DFT results

Ti6GaC4 (Cmcm); r²SCAN; ⟨V_Bader⟩(Ti): 9.3 Å³; ⟨V_Bader⟩(Ga): 22.4 Å³; ⟨V_Bader⟩(C): 13.3 Å³
Cr2 Eu2 O7 (C2/m, #12); r2SCAN+U; ⟨V_Bader⟩(Eu): 17.2 Å³; ⟨V_Bader⟩(Cr): 8.0 Å³; ⟨V_Bader⟩(O): 16.6 Å³
Al1 Ti2 V1 (Cmcm, #63); r²SCAN; ⟨V_Bader⟩(Ti): 13.1 Å³; ⟨V_Bader⟩(V): 17.0 Å³; ⟨V_Bader⟩(Al): 21.0 Å³
Br4 Mg1 Ni1 (R-3m, #166); r2SCAN+U+rVV10; ⟨V_Bader⟩(Mg): 5.7 Å³; ⟨V_Bader⟩(Ni): 11.3 Å³; ⟨V_Bader⟩(Br): 33.3 Å³
Ce1 Pt1 Si1 (I41md, #109); r²SCAN; ⟨V_Bader⟩(Ce): 20.2 Å³; ⟨V_Bader⟩(Pt): 26.6 Å³; ⟨V_Bader⟩(Si): 17.3 Å³
Cs (Im-3m); r²SCAN; ⟨V_Bader⟩(Cs): 120.1 Å³
Cu4 Y1 Zr1 (P4/mmm, #123); r²SCAN; ⟨V_Bader⟩(Y): 15.2 Å³; ⟨V_Bader⟩(Zr): 14.7 Å³; ⟨V_Bader⟩(Cu): 17.0 Å³
Al3 Hf3 Ti2 (P63/mcm, #193); r²SCAN; ⟨V_Bader⟩(Hf): 18.8 Å³; ⟨V_Bader⟩(Ti): 12.9 Å³; ⟨V_Bader⟩(Al): 22.4 Å³
Fe8 La3 Mn1 (R3m, #160); r²SCAN; ⟨V_Bader⟩(La): 20.4 Å³; ⟨V_Bader⟩(Mn): 15.4 Å³; ⟨V_Bader⟩(Fe): 15.5 Å³
Pd5 Ru1 Sc6 (Cmmm, #65); r²SCAN; ⟨V_Bader⟩(Sc): 10.7 Å³; ⟨V_Bader⟩(Ru): 25.2 Å³; ⟨V_Bader⟩(Pd): 24.2 Å³
Ba6 O5 Se1 (C2/m, #12); r²SCAN; ⟨V_Bader⟩(Ba): 25.9 Å³; ⟨V_Bader⟩(O): 18.8 Å³; ⟨V_Bader⟩(Se): 36.3 Å³
Ge1 Li1 Pr1 (P-62m, #189); r²SCAN; ⟨V_Bader⟩(Li): 3.9 Å³; ⟨V_Bader⟩(Pr): 24.0 Å³; ⟨V_Bader⟩(Ge): 41.0 Å³